{"compound": "monoclinic Cu2O5Y2", "space_group": "C2/m", "method": "r2SCAN+D3(BJ)", "cell volume [Å³]": 215.5, "number of atoms in the cell": 18, "volume per atom [Å³]": 11.97}
{"compound": "trigonal AgH6IrK2", "space_group": "P-3m1", "method": "hybrid DFT (HSE06)", "conventional cell volume [Å³]": 156.0, "number of formula units Z": 1}
{"compound": "orthorhombic BrI5Zr2", "space_group": "Amm2", "method": "rev-vdW-DF2", "volume of the conventional unit cell [Å³]": 587.3, "number of formula units Z": 2}
{"compound": "trigonal BiK3O9Ta2", "space_group": "P-3m1", "method": "r2SCAN+D3(BJ)-ATM", "unit cell volume [Å³]": 197.1, "number of formula units Z": 1}
{"compound": "Zr3TiO8", "space_group": "I-42m", "method": "MACE-MPA-0 (machine-learned potential)", "unit cell volume (24 atoms) [Å³]": 277.1}
{"compound": "tetragonal Se4SnTi", "space_group": "P-42c", "method": "DFT-PBEsol", "conventional cell volume (Z = 2) [Å³]": 338.2, "volume per atom [Å³]": 28.19}
{"compound": "cubic Co2MoV", "space_group": "Fm-3m", "method": "DFT-PBE", "unit cell volume (16 atoms) [Å³]": 206.7}
{"compound": "trigonal Ba2BrH3", "space_group": "P-3m1", "method": "hybrid DFT (HSE06)", "unit cell volume (Z = 1) [Å³]": 130.8, "volume per atom [Å³]": 21.81}
{"compound": "CaSe2", "space_group": "C2/m", "method": "DFT-PBEsol", "cell volume (6 atoms) [Å³]": 172.2}
{"compound": "trigonal C2Nb3", "space_group": "P-3m1", "method": "DFT (r2SCAN)", "unit-cell volume [Å³]": 259.8, "number of formula units Z": 4}
{"compound": "delta-chromium metal", "method": "DFT (r2SCAN)", "volume of the conventional unit cell (8 atoms) [Å³]": 91.68, "volume per atom [Å³]": 11.46}
{"compound": "21R-SiC", "space_group": "R3m", "method": "DFT-PBE", "volume of the unit cell (hexagonal axes) [Å³]": 441.0, "number of atoms in the cell": 42}